Computed values

the lithium cerium yttrium selenide Li2CeYSe4 in P2/m, #10 was studied in DFT (r2SCAN), where its electron DOS effective mass equals 0.53 m_0, its conduction band effective density of states Nc at 300 K equals 9.6e+18 per cm³, its CB1–CB2 separation within the CBM spin channel equals 0.05 eV, its energy of the opposite-spin conduction band minimum above the CBM equals 0.09 eV, its hole DOS mass mdh equals 15 m_0 and its NV (300 K) equals 1.4e+21 per cm³. Within DFT (r2SCAN), CdIn2GeAs4 in I-42m, #121 is found to have a K0 of 59 GPa. the tantalum tungsten sulfide TaW2S6 in Cm, #8 was studied in optB88-vdW, where its mean density of states in a window of roughly ±0.4 eV centred on EF equals 0.291 states/eV per atom. KVOF3 in Pnma (at 300 K) was studied in r2SCAN+U, where its lattice thermal conductivity κL in the a direction equals 0.92 W m-1 K-1, its b-axis lattice thermal conductivity equals 2.1 W m-1 K-1 and its LTC along the c-axis equals 0.80 W m-1 K-1. Within DD-RSH-CAM with spin-orbit coupling, Al2SiTe in P-4m2, #115 is found to have a calculated lowest direct band-to-band transition energy minus band gap in DD-RSH-CAM of 0.91 eV. Within mBEEF, a slab model of the (101) surface of intermetallic TiBi2 (approximately 9 Å thick) is found to have an electron work function of 4.1 eV. Within r2SCAN+rVV10, BaSiSe3 in P21/c is found to have an avg. Bader charge (Ba) of 1.51 e, an avg. Bader charge (Si) of 2.23 e and an avg. Bader charge (Se) of -1.25 e. the strontium calcium selenide SrCa3Se4 in Pm-3m, #221 was studied in DFT (PBEsol), where its total (electronic + ionic) dielectric constant equals 13.